crystal, symmetry, case, method, remark, result
O6 P1 Sb1 Sc2, No. 160, -, r²SCAN, -, volume 15 Å³/atom
Hf1 Na2 Se4 U1, No. 10, -, r²SCAN, -, "sizes of spin moments (with spin-orbit coupling, U) 2.36 μB"
As1 P1 Rb2 Si1, No. 46, -, PET-OMAD-S (machine-learned potential), -, lowest optical phonon at the zone centre (negative if imaginary) 52.30 cm⁻¹
Ga–a-ZrO2 interface, -, -, r²SCAN, a learned potential made the glass, work function of the parted electrode 4.180 eV; unrelaxed work of separation 0.840 J/m²
Heusler Ru2NbGa, No. 225, -, r²SCAN, -, states at the Fermi level 0.043 per eV per atom
PdSiF6, R-3, at 300 K, r²SCAN, -, lattice thermal conductivity (a) 7.5 W/(m K); lattice thermal conductivity (b) 7.5 W/(m K); lattice thermal conductivity (c) 9.5 W/(m K)
BiP, C2/m, -, r²SCAN+rVV10, -, states at the Fermi level per eV per atom of its element (Bi 6s) 0.015; states at the Fermi level per eV per atom of its element (Bi 6p) 0.19; states at the Fermi level per eV per atom of its element (P 3p) 0.036
CaPd8Al4, I4/mmm, -, r²SCAN, -, volume 16 Å³/atom
Co2 Ge1 Zn2, No. 164, -2.4% [11-20] uniaxial strain, optPBE-vdW, -, lowest optical phonon at the zone centre (negative if imaginary) 111.1 cm⁻¹
tetragonal Ba2ZnN2 (001)/orthorhombic LaYO3 (100), -, -, r²SCAN+rVV10, -, work of separation 0.77 J/m²; shortest distance across 2.44 Å; interface dipole -0.89 eV
Ca2 Ge1 S2 Se2 Sr1, No. 8, -, r²SCAN+rVV10, -, density 3.75 g/cm³; cohesive energy 4.58 eV/atom
Fd-3m La2Hf2O7(110) on F-43m CdSe(110), -, -, r²SCAN+rVV10, -, work of separation 0.472 J/m²; shortest distance across 2.15 Å; interface dipole -0.807 eV
Ir2 Mg1 Mo1, No. 123, -, PBEsol+DMFT, -, largest lasting moment of a d shell in the paramagnet 0.092 μB; largest instantaneous moment of a d shell 1.756 μB; mass enhancement of the quasiparticles 1.044
Cs1 N2 V1, No. 227, -, HSE, -, calculated least direct gap 1.28 eV; calculated band gap with spin-orbit coupling 1.25 eV
Br6 Mo1 Rb1 Tl1, No. 163, -, r²SCAN+U+rVV10, -, field gradient Vzz (Mo) -0.111 ×10²¹ V/m²; field gradient's asymmetry (Mo) 0.00; quadrupole coupling size (Mo) 0.059 MHz; highest NQR line (Mo) 0.018 MHz; field gradient Vzz (Br) -22.5 ×10²¹ V/m²; field gradient's asymmetry (Br) 0.72
As1 Ge2 P3 Zn2, No. 5, free carriers (electrons), r²SCAN + SOC, -, Seebeck coefficient at 900 K (doping 1e+18 per cm³) -704 μV/K; Seebeck coefficient at 900 K (doping 1e+19 per cm³) -508 μV/K; Seebeck coefficient at 900 K (doping 1e+20 per cm³) -314 μV/K; Seebeck coefficient at 900 K (doping 1e+21 per cm³) -144 μV/K
La2 O4 Sr1, No. 63, -, r²SCAN, has imaginary modes; without LO-TO splitting, top optical phonon 524 cm-1
Ag3 Cu1 F8, No. 166, -, r²SCAN, -, vibrational free energy (50 K) 42 meV/atom; vibrational free energy (100 K) 39 meV/atom; vibrational free energy (200 K) 25 meV/atom; vibrational free energy (298 K) 0.0 meV/atom; vibrational free energy (600 K) -116 meV/atom; vibrational free energy (1000 K) -327 meV/atom
"melt-quenched amorphous In–Ge–Te–Se (8 at.% In, 26 at.% Ge, 35 at.% Te and 31 at.% Se)", -, -, r²SCAN+rVV10, a learned potential made the glass, density 5.093 g/cm³; Young's modulus 21.261 GPa; mean coordination 2.837; mean bond length 2.592 Å; formation energy -0.133 eV/atom
Ga2 Sc1, No. 74, -, r²SCAN, -, interband ε2 (0.5 eV) 53; interband ε2 (0.75 eV) 41; interband ε2 (1 eV) 29; interband ε2 (1.25 eV) 23; interband ε2 (1.5 eV) 20; interband ε2 (2 eV) 21
Ni3In, Pm-3m, no spin, GGA-PBEsol, -, volume 12 Å³/atom
Hf3Os–a-ZrO2 interface, -, -, r²SCAN with HSE06 band edges, a learned potential made the glass; doubtful, hole barrier 4.199 eV
Co1 Cu1 Ir1 Rh1(11-20), No. 156, film thickness 6.6 Å, r²SCAN, -, density of states within about 0.2 eV of the Fermi level 0.698 states/eV per atom; spin polarisation near the Fermi level -21.17 %; largest spin moment on one atom 2.290 μB
cubic perovskite strontium tin oxide(100), -, -, r²SCAN, -, surface energy 1.3 J/m2
tetragonal TiSb2 (112)/trigonal SrZn2As2 (0001), -, -, r²SCAN+rVV10, -, shortest distance across 2.68 Å; interface dipole 0.223 eV
Cd1 Cu2 Se2 Si1 Te2, No. 5, -, HSE, -, volume 25 Å³/atom
SrB2O(OH)6·2H2O, No. 2, -, r²SCAN+rVV10, -, mean Bader basin volume (Sr) 16.5 Å³; mean Bader basin volume (H) 1.8 Å³; mean Bader basin volume (B) 1.2 Å³; mean Bader basin volume (O) 15.9 Å³
Ir3 La1 Mn2, No. 191, -, r²SCAN, -, reflectance (450 nm) 55 %; reflectance (550 nm) 62 %; reflectance (633 nm) 63 %; reflectance (650 nm) 64 %
dipotassium hexachloroplatinate (K2PtCl6), No. 87, -, r²SCAN+rVV10, -, field gradient Vzz (K) -0.118 ×10²¹ V/m²; field gradient's asymmetry (K) 0.00; quadrupole coupling size (K) 0.172 MHz; highest NQR line (K) 0.086 MHz
cubic ZnS (110)/monoclinic ZrSe3 (001), -, -, r²SCAN+rVV10, -, work of separation 0.337 J/m²; shortest distance across 3.02 Å; interface dipole 0.746 eV
monoclinic aluminum orthoniobate, No. 12, H interstitial (H_i), r²SCAN with HSE06 band edges, -, emission width at 300 K (hole capture at charge 0) 0.68 eV
Pd1 Pt3 Rh4, No. 12, -, r²SCAN, -, energy of formation 0.0 eV/atom